crystal & symmetry & system & method & remark & result \\
\hline
CoSb₃ & Im3̄, #204 & hole-type charge carriers & HSE06 + spin-orbit coupling & - & Seebeck coefficient at 600 K (doping 1e+18 per cm³) 332 μV/K; Seebeck coefficient at 600 K (doping 1e+19 per cm³) 162 μV/K; Seebeck coefficient at 600 K (doping 1e+20 per cm³) 112 μV/K \\
La₂(CN₂)NCl & Cmmm, #65 & hole-type charge carriers & HSE06 + spin-orbit coupling & - & Seebeck coefficient at 600 K (doping 1e+18 per cm³) 651 μV/K; Seebeck coefficient at 600 K (doping 1e+19 per cm³) 453 μV/K; Seebeck coefficient at 600 K (doping 1e+20 per cm³) 258 μV/K; Seebeck coefficient at 600 K (doping 1e+21 per cm³) 74 μV/K \\
ZnAl₂SeS₃ & P1, #1 & mobile electrons & HSE06 + spin-orbit coupling & - & Seebeck coefficient at 600 K (doping 1e+18 per cm³) -510 μV/K; Seebeck coefficient at 600 K (doping 1e+19 per cm³) -320 μV/K; Seebeck coefficient at 600 K (doping 1e+20 per cm³) -170 μV/K; Seebeck coefficient at 600 K (doping 1e+21 per cm³) -66 μV/K \\
M-type LuTaO4 & C2/c & holes & r2SCAN + spin-orbit coupling & - & Seebeck coefficient at 600 K (doping 1e+18 per cm³) 760 μV/K; Seebeck coefficient at 600 K (doping 1e+19 per cm³) 562 μV/K; Seebeck coefficient at 600 K (doping 1e+20 per cm³) 365 μV/K; Seebeck coefficient at 600 K (doping 1e+21 per cm³) 184 μV/K \\
C₄H₁₄O₆P₂Sn & P2₁/c, #14 & mobile electrons & r2SCAN + spin-orbit coupling & - & Seebeck coefficient at 600 K (doping 1e+18 per cm³) -706 μV/K; Seebeck coefficient at 600 K (doping 1e+19 per cm³) -508 μV/K; Seebeck coefficient at 600 K (doping 1e+20 per cm³) -311 μV/K; Seebeck coefficient at 600 K (doping 1e+21 per cm³) -125 μV/K \\
In₂Te₅ & C2/m, #12 & mobile electrons & HSE06 + spin-orbit coupling & - & Seebeck coefficient at 600 K (doping 1e+18 per cm³) -525 μV/K; Seebeck coefficient at 600 K (doping 1e+19 per cm³) -330 μV/K; Seebeck coefficient at 600 K (doping 1e+20 per cm³) -158 μV/K; Seebeck coefficient at 600 K (doping 1e+21 per cm³) -51 μV/K \\
La₆ZnGe₂S₁₄ & P3, #143 & hole-type charge carriers & HSE06 + spin-orbit coupling & - & Seebeck coefficient at 600 K (doping 1e+18 per cm³) 639 μV/K; Seebeck coefficient at 600 K (doping 1e+19 per cm³) 442 μV/K; Seebeck coefficient at 600 K (doping 1e+20 per cm³) 256 μV/K; Seebeck coefficient at 600 K (doping 1e+21 per cm³) 118 μV/K \\
NiO2 & R-3m & electrons & HSE06 + spin-orbit coupling & - & Seebeck coefficient at 600 K (doping 1e+18 per cm³) -733 μV/K; Seebeck coefficient at 600 K (doping 1e+19 per cm³) -535 μV/K; Seebeck coefficient at 600 K (doping 1e+20 per cm³) -338 μV/K; Seebeck coefficient at 600 K (doping 1e+21 per cm³) -156 μV/K \\
BaHfN₂ & P4/nmm, #129 & hole-type charge carriers & r2SCAN + spin-orbit coupling & - & Seebeck coefficient at 600 K (doping 1e+18 per cm³) 696 μV/K; Seebeck coefficient at 600 K (doping 1e+19 per cm³) 499 μV/K; Seebeck coefficient at 600 K (doping 1e+20 per cm³) 309 μV/K; Seebeck coefficient at 600 K (doping 1e+21 per cm³) 144 μV/K \\
pre-perovskite PbTiO₃ & - & hole-type charge carriers & r2SCAN + spin-orbit coupling & - & Seebeck coefficient at 600 K (doping 1e+18 per cm³) 701 μV/K; Seebeck coefficient at 600 K (doping 1e+19 per cm³) 504 μV/K; Seebeck coefficient at 600 K (doping 1e+20 per cm³) 315 μV/K; Seebeck coefficient at 600 K (doping 1e+21 per cm³) 168 μV/K \\
Na2CS3 & C2/c & electrons & HSE06 + spin-orbit coupling & - & Seebeck coefficient at 600 K (doping 1e+18 per cm³) -637 μV/K; Seebeck coefficient at 600 K (doping 1e+19 per cm³) -439 μV/K; Seebeck coefficient at 600 K (doping 1e+20 per cm³) -245 μV/K; Seebeck coefficient at 600 K (doping 1e+21 per cm³) -82 μV/K \\
ZnBeO2 & I-42d & holes & r2SCAN + spin-orbit coupling & - & Seebeck coefficient at 600 K (doping 1e+18 per cm³) 798 μV/K; Seebeck coefficient at 600 K (doping 1e+19 per cm³) 600 μV/K; Seebeck coefficient at 600 K (doping 1e+20 per cm³) 405 μV/K; Seebeck coefficient at 600 K (doping 1e+21 per cm³) 224 μV/K \\
In₃(BF₄)F₂ & Cmcm, #63 & hole-type charge carriers & r2SCAN + spin-orbit coupling & - & Seebeck coefficient at 600 K (doping 1e+18 per cm³) 646 μV/K; Seebeck coefficient at 600 K (doping 1e+19 per cm³) 448 μV/K; Seebeck coefficient at 600 K (doping 1e+20 per cm³) 252 μV/K; Seebeck coefficient at 600 K (doping 1e+21 per cm³) 84 μV/K \\
BiGa2S4 & P4/nnc & electrons & HSE06 + spin-orbit coupling & - & Seebeck coefficient at 600 K (doping 1e+18 per cm³) -696 μV/K; Seebeck coefficient at 600 K (doping 1e+19 per cm³) -497 μV/K; Seebeck coefficient at 600 K (doping 1e+20 per cm³) -297 μV/K; Seebeck coefficient at 600 K (doping 1e+21 per cm³) -87 μV/K \\
B2 RhGa & - & hole-type charge carriers & r2SCAN + spin-orbit coupling & The undoped crystal's own electrons and holes change the coefficient by 10 μV/K or more up to 10²¹ per cm³ at 300 K, up to 10²¹ at 600 K and up to 10²¹ at 900 K, and the second set's often at heavier doping and lower temperature too. Those values, of which some even have their sign reversed, hang on the overlap, and on giving electrons and holes the same relaxation time. HSE06 gives these bands no gap & Seebeck coefficient at 600 K (doping 1e+18 per cm³) -9 μV/K; Seebeck coefficient at 600 K (doping 1e+19 per cm³) -9 μV/K; Seebeck coefficient at 600 K (doping 1e+20 per cm³) -9 μV/K; Seebeck coefficient at 600 K (doping 1e+21 per cm³) -8 μV/K \\
C₁₄H₂₄Ag₂F₄O₄S₄ & P1̄, #2 & mobile electrons & HSE06 + spin-orbit coupling & The electrons are so heavy that they may hop rather than move in bands, which the calculation assumes & Seebeck coefficient at 600 K (doping 1e+18 per cm³) -709 μV/K; Seebeck coefficient at 600 K (doping 1e+19 per cm³) -510 μV/K; Seebeck coefficient at 600 K (doping 1e+20 per cm³) -311 μV/K; Seebeck coefficient at 600 K (doping 1e+21 per cm³) -99 μV/K \\
sulvanite-type Cu₃TaSe₄ & P4̄3m, #215 & mobile electrons & r2SCAN + spin-orbit coupling & - & Seebeck coefficient at 600 K (doping 1e+18 per cm³) -704 μV/K; Seebeck coefficient at 600 K (doping 1e+19 per cm³) -506 μV/K; Seebeck coefficient at 600 K (doping 1e+20 per cm³) -309 μV/K; Seebeck coefficient at 600 K (doping 1e+21 per cm³) -120 μV/K \\
monoclinic double perovskite Sr₂InNbO₆ & - & mobile electrons & HSE06 + spin-orbit coupling & - & Seebeck coefficient at 600 K (doping 1e+18 per cm³) -735 μV/K; Seebeck coefficient at 600 K (doping 1e+19 per cm³) -537 μV/K; Seebeck coefficient at 600 K (doping 1e+20 per cm³) -345 μV/K; Seebeck coefficient at 600 K (doping 1e+21 per cm³) -182 μV/K \\
VN & I4₁md, #109 & hole-type charge carriers & HSE06 + spin-orbit coupling & - & Seebeck coefficient at 600 K (doping 1e+18 per cm³) 212 μV/K; Seebeck coefficient at 600 K (doping 1e+19 per cm³) 282 μV/K; Seebeck coefficient at 600 K (doping 1e+20 per cm³) 141 μV/K; Seebeck coefficient at 600 K (doping 1e+21 per cm³) 49 μV/K \\
La₃AgSnS₇ & P6₃, #173 & hole-type charge carriers & r2SCAN + spin-orbit coupling & - & Seebeck coefficient at 600 K (doping 1e+18 per cm³) 677 μV/K; Seebeck coefficient at 600 K (doping 1e+19 per cm³) 479 μV/K; Seebeck coefficient at 600 K (doping 1e+20 per cm³) 284 μV/K; Seebeck coefficient at 600 K (doping 1e+21 per cm³) 105 μV/K \\
ErAgSn & P6₃mc, #186 & hole-type charge carriers & r2SCAN + spin-orbit coupling & The undoped crystal's own electrons and holes change the coefficient by 10 μV/K or more up to 10²⁰ per cm³ at 300 K, up to 10²⁰ at 600 K and up to 10²¹ at 900 K, and the second set's often at heavier doping and lower temperature too. Those values, of which some even have their sign reversed, hang on the overlap, and on giving electrons and holes the same relaxation time. r2SCAN can close a real gap. In the DFT code and without spin-orbit coupling, HSE06 gives these bands no gap & Seebeck coefficient at 600 K (doping 1e+18 per cm³) -25 μV/K; Seebeck coefficient at 600 K (doping 1e+19 per cm³) -25 μV/K; Seebeck coefficient at 600 K (doping 1e+20 per cm³) -25 μV/K; Seebeck coefficient at 600 K (doping 1e+21 per cm³) 11 μV/K \\
Rb₂SrCr₂O₈ & R3̄m, #166 & hole-type charge carriers & HSE06 + spin-orbit coupling & - & Seebeck coefficient at 600 K (doping 1e+18 per cm³) 774 μV/K; Seebeck coefficient at 600 K (doping 1e+19 per cm³) 576 μV/K; Seebeck coefficient at 600 K (doping 1e+20 per cm³) 379 μV/K; Seebeck coefficient at 600 K (doping 1e+21 per cm³) 189 μV/K \\
La3Ta2N5Se2 & I4/mmm & electrons & HSE06 + spin-orbit coupling & - & Seebeck coefficient at 600 K (doping 1e+18 per cm³) -451 μV/K; Seebeck coefficient at 600 K (doping 1e+19 per cm³) -254 μV/K; Seebeck coefficient at 600 K (doping 1e+20 per cm³) -71 μV/K \\
Tl₂WO₄ & P3̄m1, #164 & mobile electrons & HSE06 + spin-orbit coupling & - & Seebeck coefficient at 600 K (doping 1e+18 per cm³) -713 μV/K; Seebeck coefficient at 600 K (doping 1e+19 per cm³) -514 μV/K; Seebeck coefficient at 600 K (doping 1e+20 per cm³) -316 μV/K; Seebeck coefficient at 600 K (doping 1e+21 per cm³) -121 μV/K \\
LiGaRh₄O₈ & F4̄3m, #216 & mobile electrons & HSE06 + spin-orbit coupling & - & Seebeck coefficient at 600 K (doping 1e+18 per cm³) -605 μV/K; Seebeck coefficient at 600 K (doping 1e+19 per cm³) -408 μV/K; Seebeck coefficient at 600 K (doping 1e+20 per cm³) -217 μV/K; Seebeck coefficient at 600 K (doping 1e+21 per cm³) -73 μV/K \\
Ti₂Sn & P6₃/mmc, #194 & hole-type charge carriers & r2SCAN + spin-orbit coupling & The undoped crystal's own electrons and holes change the coefficient by 10 μV/K or more up to 10²¹ per cm³ at 300 K, up to 10²¹ at 600 K and up to 10²¹ at 900 K, and the second set's often at heavier doping and lower temperature too. Those values hang on the overlap, and on giving electrons and holes the same relaxation time. HSE06 gives these bands no gap & Seebeck coefficient at 600 K (doping 1e+18 per cm³) 8 μV/K; Seebeck coefficient at 600 K (doping 1e+19 per cm³) 9 μV/K; Seebeck coefficient at 600 K (doping 1e+20 per cm³) 14 μV/K; Seebeck coefficient at 600 K (doping 1e+21 per cm³) 54 μV/K \\
KNaO & P4/nmm, #129 & mobile electrons & HSE06 + spin-orbit coupling & - & Seebeck coefficient at 600 K (doping 1e+18 per cm³) -460 μV/K; Seebeck coefficient at 600 K (doping 1e+19 per cm³) -265 μV/K; Seebeck coefficient at 600 K (doping 1e+20 per cm³) -101 μV/K \\
AlNb3(PO4)6 & R3 & holes & r2SCAN + spin-orbit coupling & The holes are so heavy that they may hop rather than move in bands, which the calculation assumes & Seebeck coefficient at 600 K (doping 1e+18 per cm³) 795 μV/K; Seebeck coefficient at 600 K (doping 1e+19 per cm³) 596 μV/K; Seebeck coefficient at 600 K (doping 1e+20 per cm³) 398 μV/K; Seebeck coefficient at 600 K (doping 1e+21 per cm³) 200 μV/K \\
Bi₂PdO₄ & P4/ncc, #130 & hole-type charge carriers & HSE06 + spin-orbit coupling & - & Seebeck coefficient at 600 K (doping 1e+18 per cm³) 727 μV/K; Seebeck coefficient at 600 K (doping 1e+19 per cm³) 528 μV/K; Seebeck coefficient at 600 K (doping 1e+20 per cm³) 328 μV/K; Seebeck coefficient at 600 K (doping 1e+21 per cm³) 116 μV/K \\
T-YTaO₄ & I4₁/a, #88 & mobile electrons & HSE06 + spin-orbit coupling & - & Seebeck coefficient at 600 K (doping 1e+18 per cm³) -779 μV/K; Seebeck coefficient at 600 K (doping 1e+19 per cm³) -580 μV/K; Seebeck coefficient at 600 K (doping 1e+20 per cm³) -382 μV/K; Seebeck coefficient at 600 K (doping 1e+21 per cm³) -184 μV/K \\
GaAl₂N₃ & Cm, #8 & mobile electrons & HSE06 + spin-orbit coupling & - & Seebeck coefficient at 600 K (doping 1e+18 per cm³) -419 μV/K; Seebeck coefficient at 600 K (doping 1e+19 per cm³) -227 μV/K; Seebeck coefficient at 600 K (doping 1e+20 per cm³) -78 μV/K \\
NaVO₂F₂ & P2₁, #4 & hole-type charge carriers & HSE06 + spin-orbit coupling & - & Seebeck coefficient at 600 K (doping 1e+18 per cm³) 794 μV/K; Seebeck coefficient at 600 K (doping 1e+19 per cm³) 596 μV/K; Seebeck coefficient at 600 K (doping 1e+20 per cm³) 397 μV/K; Seebeck coefficient at 600 K (doping 1e+21 per cm³) 194 μV/K \\